DFT results

[DFT (LDA)] monoclinic In4BrClI2 (space group Cm, #8): cell volume = 494.4 Å³, number of formula units Z = 2, volume per atom = 30.90 Å³
[hybrid DFT (HSE06)] rhombohedral Hg4SiGe3 (space group R3m, #160): conventional cell volume (hexagonal axes) = 634.7 Å³, number of formula units Z = 3
[DFT (r2SCAN)] monoclinic AuBa4 (space group Cm, #8): unit-cell volume = 506.4 Å³, number of formula units Z = 2
[DFT (r2SCAN)] monoclinic FeZr2Ge2 (space group C2/m, #12): unit cell volume = 345.6 Å³, number of formula units Z = 4
[DFT (r2SCAN)] monoclinic silver sulphite (space group P21/c, #14): unit cell volume (Z = 4) = 351.3 Å³
[DFT-PBEsol] rhombohedral ZnMgGe2O6 (space group R3, #146): unit-cell volume (hexagonal axes) = 295.7 Å³, number of atoms in the cell = 30
[HISS] cubic FeSc (space group Pm-3m, #221): unit-cell volume (2 atoms) = 36.19 Å³
[DFT-PBEsol] rhombohedral LuLaSbTe (space group R3m, #160): cell volume V (hexagonal axes) = 357.8 Å³, number of formula units Z = 3, volume per atom = 29.82 Å³
[DFT-PBEsol] Y3Al2InN6 (space group C2/m): cell volume = 297.3 Å³, number of formula units Z = 2, volume per atom = 12.39 Å³
[DFT (r2SCAN)] rhombohedral NbTaAg2O6 (space group R3, #146): unit-cell volume (hexagonal axes) = 365.5 Å³, number of formula units Z = 3
[DFT (r2SCAN)] rhombohedral HfLaN2 (space group R-3m, #166): unit-cell volume (hexagonal axes, 12 atoms) = 171.7 Å³, volume per atom = 14.31 Å³
[hybrid DFT (HSE06)] monoclinic TaFeSr2O6 (space group P21/c, #14) (remark: not the ground state): unit cell volume (Z = 2) = 249.5 Å³